Computed values

* orthorhombic CsZnAs in Imma, gap: HSE06, wavelength: 589, thickness: 500: r2SCAN with independent particles and HSE06's gap IPA optical dielectric constant 6.42
* trigonal TaMoN in P3m1: PBEsol minimum optical phonon frequency ω_min at the Γ point (imaginary modes negative) 104.8 cm⁻¹, phonon contribution to the basal-plane electrical resistivity at 300 K 37.38 uOhm cm, phonon resistivity ρ_ph parallel to c at T = 300 K 26.31 uOhm cm, electron-phonon interaction constant lambda 1.322, electron mean free path at 300 K 2.197 nm
* rhombohedral PbTeI6 in R3: HSE06 with spin-orbit coupling fraction of the CBM spin texture along a single axis (HSE06) 73 %, spin splitting at the bottom of the conduction band with the HSE06 hybrid functional 34 meV, E_g (HSE06+SOC) 1.65 eV, HSE06 spin splitting at the valence band maximum 119 meV, CBM Rashba splitting coefficient calculated with HSE06 0.18 eV Å, overall proportion of CBM spin polarization along one axis from HSE06 40 %
* tetragonal GdMg4Tl3 in P4/mmm: r²SCAN largest atomic magnetic moment 7.38 μB, saturation magnetization 0.00 T, Fermi-level spin polarization magnitude 0.0 %, FM stabilisation energy against the most favourable competing order -65.1 meV per magnetic atom
* tetragonal Ba4ZnO2N2 in I4/mmm: r2SCAN+rVV10 net spin moment 0.00 μ_B/atom
* orthorhombic CsCrF5 in Pnma: r2SCAN+rVV10 largest atomic magnetic moment 1.58 μB, saturation magnetization 0.00 T, FM stabilisation energy against the most favourable competing order -9 meV per magnetic atom
* 3C-SiC in F-43m, -3% uniaxial strain along [001]: GFN1-xTB (tight binding) m_h* (harmonic average over directions) 0.752 m_0, energy difference ΔE with respect to the unstrained lattice 7.723 meV atom⁻¹, longitudinal stress in uniaxial tension (+) or compression (−) -7.172 GPa [measured: unstrained SiC (3C, F-43m): hole mass 0.45 m_e]
* Cd6SSe2Te3 in Cm, -1.5% biaxial strain in the (001) plane: HSE06@PBE theoretical band gap 0.93 eV
* orthorhombic TlS in Cmce: r2SCAN+rVV10 mass density 7.54 g/cc, energy above the lowest-energy combination of other phases 6 meV atom⁻¹, cohesive energy of the solid 3.04 eV atom⁻¹ [measured: TlS (tetragonal, I4/mcm): density 7.62 g/cm³]
* Li3Au in Fm-3m: PBE formation energy per atom -0.41 eV atom⁻¹
* cubic Ga4As3N in P-43m: PBEsol V/N 19.4 Å³/atom
* Sr2TiRuO6 in P4/mmm: PBEsol V/N 11.8 Å³/atom